Calculated properties

melt-quenched amorphous Ge25Sb15Se60 (at.%) by r²SCAN+rVV10 (remark: a learned potential made the glass; this method failed its lab check; its conductivities tend to be low) -> Allen-Feldman thermal conductivity (100 K) 0.142 W/(m K), Allen-Feldman thermal conductivity (150 K) 0.151 W/(m K), Allen-Feldman thermal conductivity (200 K) 0.155 W/(m K), Allen-Feldman thermal conductivity (250 K) 0.157 W/(m K), Allen-Feldman thermal conductivity (400 K) 0.160 W/(m K), Allen-Feldman thermal conductivity (500 K) 0.160 W/(m K)
delafossite LaCuO2 by PBEsol (remark: the highest polar mode's) -> TO phonon at Γ 620 cm⁻¹
Sc2Fe3Co (space group R-3m) by r2SCAN -> net magnetic moment 1.1 μB/atom
triclinic C28H22CuN4O6 (space group P-1) by r²SCAN+rVV10 -> formation energy -0.2 eV/atom
monoclinic Hf4SnS10 (space group C2/m) by PET-OMAD-S+D3(BJ) (machine-learned potential) -> formation energy -1.5 eV/atom
monoclinic La2MgNiO6 (space group C2/m) by HSE06 -> calculated least direct gap 2.89 eV, calculated band gap with spin-orbit coupling 2.67 eV
orthorhombic Ca3B2N4 (space group Immm) by r2SCAN -> field gradient Vzz (B) -3.47 ×10²¹ V/m², field gradient's asymmetry (B) 0.03, quadrupole coupling size (B) 3.40 MHz, highest NQR line (B) 1.70 MHz, field gradient Vzz (N) -1.73 ×10²¹ V/m², field gradient's asymmetry (N) 0.41
rhombohedral CdAt2 (space group R-3m), atomically thin sheet, 4L by PET-MAD-S 1.6+D3(BJ) (machine-learned potential) -> cleavage energy 0.3 J/m2
HfO2(111) [Fm-3m] with a La2BiO2(101) [I4/mmm] overlayer by r²SCAN+rVV10 -> shortest distance across 1.90 Å, interface dipole -1.23 eV
triclinic RbPuF5 (space group P-1) by r²SCAN+U -> nearest neighbours (Pu–F) 2.15 Å, nearest neighbours (Rb–F) 2.82 Å
monoclinic WMoPt3 (space group C2/m) by r2SCAN -> colour CIELAB (L*) 83, colour CIELAB (a*) 1, colour CIELAB (b*) 2, colour CIELAB (C*) 2
Hg4ZnS5 (space group R3m) by PBEsol -> lowest optical phonon at the zone centre (negative if imaginary) 20.36 cm⁻¹, mean lattice thermal conductivity at 300 K 1.092 W/(m K), lattice thermal conductivity across the c axis at 300 K 1.233 W/(m K), mean lattice thermal conductivity at 300 K with a single isotope of each element 1.098 W/(m K)
RaCr2(P2O7)2 (space group P-1) by r²SCAN+U -> electron mass (at 3° from b) 1.2 m_e, electron mass (at 14° from the normal to the bc plane) 11 m_e
YRhPtSi2 (space group I-4m2) by HSE06 -> calculated band gap 0.0 eV
orthorhombic LaAg2Al2 (space group Fmmm) by PBEsol -> volume 21 Å³/atom
orthorhombic ZrO2 (space group Pnma), temperature: 600 K by r2SCAN -> median free path (heat carriers) 23 nm, median speed (heat carriers) 3.8 km/s, median lifetime (heat carriers) 5.8 ps